1. rhombohedral AgCu$_{3}$S$_{8}$ in R$\bar{3}$: derived from the RPA on formation and cohesion (on r²SCAN's orbitals) RPA formation energy per S atom -0.17 eV